Computed values

## CoPt6Ga (P4/mmm)
r2SCAN meta-GGA results
largest sphere-integrated spin magnetisation: 2.40 Bohr magnetons

## NaTl2CrCl6 (11-20) surface (P-3m1), 13.8 Å thick film
HISS results
magnetic moment: 0.30 μB per atom

## alpha-quartz SiO2 (P3221), interstitial Li, in the growth that favours it most
r²SCAN with HSE06 band edges results
remark: further charges may be stable
formation energy (E_F = E_g/2): -0.39 eV

## D022 HfAl3 (101) surface, top layer half a layer of Al, then Al and Hf
r2SCAN meta-GGA results
work function: 4.37 eV

## CaSeO4·2H2O (C2/c)
r²SCAN+rVV10 results
shear modulus G: 17.4 GPa
elastic modulus: 46.5 GPa
Poisson's ratio ν: 0.33
theoretical density: 2.83 g/cm³
bulk modulus of elasticity: 45.0 GPa
universal anisotropic index: 1.4
measured: density 2.75 g/cm³ (monoclinic)

## CaMgCu2 (Pnma)
r2SCAN meta-GGA results
unscreened free-carrier plasma energy ħω_p: 4.29 eV
smallest eigenvalue of the unscreened plasma frequency tensor: 2.84 eV
lowest plasmon energy: 11.20 eV
quasi-static Q_LSPR (−ε_1/ε_2) at 633 nm: 1.8
solar absorptance at zero transmittance: 22 %
visible transmittance T_vis at a film thickness of 10 nm: 40 %

## Hf5VRu4 (110) surface (P4/mmm), 4.5 Å thick film
HISS results
remark: not the ground state; doubtful
calculated energy band gap: 0.00 eV

## MgPt2 (Cmcm)
r2SCAN meta-GGA results
CIELAB lightness L*: 82
CIELAB a* (+ red, − green): 0.00
b*: 1
metric chroma C*_ab: 1